{"compound": "TiNb2AlC3", "space_group": "R3m, #160", "method": "PBEsol", "unit cell volume (hexagonal axes) [Å³]": 245.2, "number of atoms in the cell": 21}
{"compound": "Rb6InAlO6", "space_group": "Cm, #8", "method": "SevenNet-l3i5 (machine-learned potential)", "unit cell volume [Å³]": 612.2, "number of atoms in the cell": 28}
{"compound": "RuAsTe", "space_group": "P21/c, #14", "method": "PBEsol", "unit cell volume [Å³]": 233.3, "number of formula units Z": 4}
{"compound": "Sc3Au2Rh", "space_group": "P4/mmm, #123", "method": "mBEEF", "unit cell volume (6 atoms) [Å³]": 110.4}
{"compound": "ZrW2N3", "space_group": "R32, #155", "method": "PBEsol", "unit cell volume (hexagonal axes) [Å³]": 381.3, "number of atoms in the cell": 36, "volume per atom [Å³]": 10.59}
{"compound": "LaBiSb", "space_group": "Cmcm, #63", "method": "r2SCAN", "unit cell volume (12 atoms) [Å³]": 375.7}
{"compound": "Ac2SnO", "space_group": "P4/nmm, #129", "method": "r2SCAN+rVV10", "unit cell volume [Å³]": 235.0, "number of formula units Z": 2, "volume per atom [Å³]": 29.37}
{"compound": "NaCl-type ThS", "method": "r2SCANh", "unit cell volume (8 atoms) [Å³]": 186.6}